First-principles data

Compound  Space group  Functional  Remark  Ratio of bulk to shear moduli (K/G)  Longitudinal sound velocity [km/s]  S-wave velocity VS [km/s]  vm [km/s]  Debye characteristic temperature [K]  Minimal lattice thermal conductivity (k_min) [W m⁻¹ K⁻¹]
spinel Sc2ZnS4  -  r²SCAN  -  2.22  6.36  3.37  3.77  409  0.97
LiMnO5As  P-1, no. 2  r2SCAN+U  -  1.48  6.68  3.98  4.41  602  1.7
V3IrO9  C2/c, no. 15  r2SCAN+U  -  1.71  4.54  2.60  2.89  346  0.88
Fe5Hf  F-43m, no. 216  r²SCAN  metallic, and in good metals electrons carry most of the heat  1.78  5.54  3.14  3.49  438  1.2
Ga5Sc4La  P4/mmm, no. 123  r²SCAN  metallic, and in good metals electrons carry most of the heat  2.11  4.76  2.57  2.86  314  0.74
C32H28F6N8O4Zn  P-1, no. 2  r2SCAN+rVV10  -  2.42  3.73  1.93  2.16  302  0.93
Ga2Pt5La  Immm, no. 71  r²SCAN  metallic, and in good metals electrons carry most of the heat  2.89  4.10  2.00  2.24  256  0.66
disodium ditungstate  Cmc21, no. 36  r²SCAN  -  1.82  4.91  2.76  3.07  394  1.1
SnPt2Er  P63/mmc, no. 194  r²SCAN  metallic, and in good metals electrons carry most of the heat  2.67  3.94  1.97  2.21  243  0.60
Mg4Sc  I4/mmm, no. 139  r²SCAN  metallic, and in good metals electrons carry most of the heat  2.02  5.89  3.22  3.59  377  0.85
PdAu3In3Sn3  P3m1  r²SCAN  metallic, and in good metals electrons carry most of the heat  3.36  3.34  1.54  1.74  182  0.44
AgHf2Mg  P4mm, no. 99  r²SCAN  metallic, and in good metals electrons carry most of the heat  1.67  3.98  2.30  2.55  277  0.64
Pd5AuIn4  P4/mmm  r²SCAN  metallic, and in good metals electrons carry most of the heat  4.54  3.97  1.64  1.85  214  0.61
La2Pd3AuZn4  P-4m2  r²SCAN  metallic, and in good metals electrons carry most of the heat  8.07  3.54  1.15  1.31  145  0.45
PtAg4Au  C2/m  r²SCAN  metallic, and in good metals electrons carry most of the heat  3.67  3.66  1.64  1.85  214  0.59
melilite-type MnBa2Si2O7  -  r2SCAN+U  -  2.31  5.61  2.94  3.29  391  1.0